r2SCAN+rVV10 with HSE06 band edges gives Y on the Cd site in rhombohedral CdIn4P4Se in R3m (at the allowed chemical potentials that minimize its formation energy) a midgap formation energy of 0.98 eV.

r2SCAN with HSE06 band edges gives Eu on the Ag site in tetragonal AgAl3As2Se2 in P-4m2 (at the allowed chemical potentials that minimize its formation energy) (remark: further charges may be stable) a midgap formation energy of 1.62 eV.

r2SCAN with HSE06 band edges gives antisite Au on the Ag sublattice in tetragonal AgAuF4 in I4/mcm (at the allowed chemical potentials that minimize its formation energy) (remark: further charges may be stable) a midgap formation energy of 0.47 eV.

r2SCAN with HSE06 band edges predicts that Dy on the Mg site in orthorhombic Mg3MoN4 in Pmn21 (2a site at x = 0, y = 0.16, z = 0, in equilibrium with the competing phases the host would decompose into) (remark: further charges may be stable) has a midgap formation energy of 0.56 eV.

r2SCAN with HSE06 band edges gives a vacant O site in orthorhombic Rb2PbO3 in Pnma (Wyckoff position 8d at (0.01, 0.12, 0.73), chemical potential limit that minimizes the defect formation energy) (remark: further charges may be stable) a midgap formation energy of 0.79 eV.

r2SCAN+rVV10 with HSE06 band edges predicts that N on the Te site in pyrite-type MgTe2 (at the allowed chemical potentials that minimize its formation energy) has a midgap formation energy of 2.85 eV.

r2SCAN+rVV10 with HSE06 band edges gives a H interstitial defect in monoclinic Li2In2SiSe6 in Cc (at the allowed chemical potentials that minimize its formation energy) a midgap formation energy of 1.30 eV.

r2SCAN with HSE06 band edges gives Al on Zn's site in Mg3ZnO4 in Cmmm (in the growth that favours it most) a midgap formation energy of -0.20 eV.

r2SCAN with HSE06 band edges gives N on the O site in orthorhombic ordered Sn0.5Ge0.5O2 in Cmmm (Wyckoff site 4h, x = 0.21, y = 0, z = 0.5, growth conditions giving the lowest defect formation energy) (remark: further charges may be stable) a midgap formation energy of 2.77 eV.

r2SCAN with HSE06 band edges predicts that O on F's site in LiAsF6 in R-3 (in the growth that favours it most) has a midgap formation energy of 1.90 eV.

r2SCAN+rVV10 with HSE06 band edges predicts that interstitial Li in ZrS2 in R-3m (in the growth that favours it most) has a midgap formation energy of -0.82 eV.

r2SCAN with HSE06 band edges gives a H interstitial defect in tetragonal BaLa2Sc2O7 in P42/mnm (at the allowed chemical potentials that minimize its formation energy) a midgap formation energy of 0.84 eV.

r2SCAN with HSE06 band edges gives Si on N's site in CaCN2 in R-3m (in the growth that favours it most) (remark: further charges may be stable) a midgap formation energy of 5.40 eV.

r2SCAN with HSE06 band edges gives Ce on the Zr site in m-ZrO2 (at the allowed chemical potentials that minimize its formation energy) (remark: further charges may be stable) a midgap formation energy of 0.83 eV.

r2SCAN with HSE06 band edges gives As vacancy in Be2Sn2As3P in C2 (site 2a at 0 0.8 0, in the growth that favours it most) a midgap formation energy of 1.68 eV.

r2SCAN with HSE06 band edges gives Si on the N site in monoclinic Y2(CN2)3 in C2/m (Wyckoff position 4i (0.31, 0, 0.67), chemical potentials set by the decomposition products) (remark: further charges may be stable) a midgap formation energy of 7.08 eV.

r2SCAN with HSE06 band edges gives N on the Sb site in half-Heusler TbPtSb (at the allowed chemical potentials that minimize its formation energy) a midgap formation energy of 4.12 eV.

r2SCAN with HSE06 band edges gives Al on Si's site in Na2CaZrSi2O7F2 in P21/c (site 4e at 0.35 0.62 0.83, in the growth that favours it most) (remark: further charges may be stable) a midgap formation energy of 0.17 eV.

r2SCAN+rVV10 with HSE06 band edges gives a vacant Pd site in monoclinic PdSeO3 in P21/m (at the chemical potentials of the host's decomposition phases) (remark: further charges may be stable) a midgap formation energy of 1.75 eV.

r2SCAN with HSE06 band edges predicts that a vacant P site in trigonal Li4P2S6 in P-3m1 (2d position, fractional coordinates 1/3, 2/3, 0.82, growth conditions that best promote this defect) (remark: further charges may be stable) has a midgap formation energy of 1.65 eV.

r2SCAN with HSE06 band edges gives As on the Si site in orthorhombic La4SiO8 in Pnma (at the allowed chemical potentials that minimize its formation energy) a midgap formation energy of 0.41 eV.

r2SCAN with HSE06 band edges predicts that Be on the Al site in berlinite (AlPO4) (at the allowed chemical potentials that minimize its formation energy) (remark: further charges may be stable) has a midgap formation energy of -0.01 eV.

r2SCAN with HSE06 band edges gives Tm on the Zn site in trigonal ordered Mg0.5Zn0.5O in P3m1 (at the allowed chemical potentials that minimize its formation energy) a midgap formation energy of 0.04 eV.

r2SCAN with HSE06 band edges gives S on the F site in rhombohedral ordered Sr0.5Ca0.5F2 in R-3m (Wyckoff 6c, x = 0, y = 0, z = 0.13, in the chemical potential limit that most favors the defect) (remark: further charges may be stable) a midgap formation energy of 3.04 eV.

r2SCAN with HSE06 band edges gives antisite In on the Mg sublattice in cubic MgIn2S4 in Fd-3m (at the allowed chemical potentials that minimize its formation energy) a midgap formation energy of -0.66 eV.

r2SCAN+rVV10 with HSE06 band edges predicts that antisite As on the Sb sublattice in tetragonal ordered GaSb0.5As0.5 in I-42d (at the allowed chemical potentials that minimize its formation energy) has a midgap formation energy of 0.03 eV.

r2SCAN+rVV10 with HSE06 band edges predicts that Sb on As's site in Al4Sb3As in P-43m (in the growth that favours it most) (remark: Its formation energy is below zero at every Fermi level, so either the crystal takes up this defect in bulk, or a competing phase that would limit it isn't listed) has a midgap formation energy of -0.15 eV.

r2SCAN with HSE06 band edges gives N on the O site in tetragonal SrWO4 in P4/nbm (at the allowed chemical potentials that minimize its formation energy) (remark: further charges may be stable) a midgap formation energy of 2.24 eV.

r2SCAN with HSE06 band edges predicts that P on the Zn site in ZnO (at the allowed chemical potentials that minimize its formation energy) (remark: further charges may be stable) has a midgap formation energy of -1.38 eV.

r2SCAN+rVV10 with HSE06 band edges predicts that C vacancy in C10Cl8 in P21/c (site 4e at 0.34 0.06 0.3, in equilibrium with the phases into which the crystal would decompose) has a midgap formation energy of 1.44 eV.

r2SCAN with HSE06 band edges predicts that Si on the Ga site in monoclinic Ca3Ga2N4 in C2/c (at the allowed chemical potentials that minimize its formation energy) has a midgap formation energy of 0.50 eV.

r2SCAN with HSE06 band edges predicts that a vacant Zn site in rhombohedral ZnAl10O16 in R3m (at the allowed chemical potentials that minimize its formation energy) has a midgap formation energy of 1.67 eV.